cubic Al1 Ge1 Li1 [F-43m] was studied in r²SCAN, where its net spin moment equals 0.00 μB per atom. Within GGA-PBE, tetragonal B4 Cs1 Ir4 Li1 [P4/mmm] is found to have a net spin moment of 0.00 μB per atom. Within r²SCAN, orthorhombic Fr1 Ga1 O6 Si2 [C222_1] is found to have a net spin moment of 0.00 μB per atom. cubic Ag1 F2 K1 [Fd-3m] was studied in r²SCAN, where its net spin moment equals 0.00 μB per atom. rhombohedral Ba2 Ga2 Se1 [R-3m] was studied in r2SCAN+rVV10, where its net spin moment equals 0.00 μB per atom. triclinic H6 N1 P1 Si1 [P-1] was studied in r2SCAN+D4, where its net spin moment equals 0.00 μB per atom. Within r2SCAN+D4, monoclinic Cl3 Li1 Te2 [C2/m] is found to have a net spin moment of 0.00 μB per atom. Ta2O5 [Cmmm] was studied in r²SCAN, where its net spin moment equals 0.00 μB per atom. orthorhombic Cl6 Ni1 Rb1 W1 [Pmma] was studied in r2SCAN+U+rVV10, where its net spin moment equals 0.00 μB per atom. Within r²SCAN, cubic Au1 Ba1 H3 [Pm-3m] is found to have a net spin moment of 0.00 μB per atom. WC-type MoN [P-6m2] was studied in r²SCAN, where its net spin moment equals 0.00 μB per atom. Li2Sr [P63/mmc] was studied in r²SCAN, where its net spin moment equals 0.00 μB per atom. Within r2SCAN+U+rVV10, VF4 [Cmme] is found to have a net spin moment of 0.00 μB per atom. Within r²SCAN, KCoN [P42/mmc] is found to have a net spin moment of 0.00 μB per atom. Within r2SCAN+U+rVV10, MnBr2 [Pn-3m] is found to have a net spin moment of 0.00 μB per atom. rhombohedral Bi1 Cl6 Cs1 [R-3] was studied in r2SCAN+rVV10, where its net spin moment equals 0.00 μB per atom.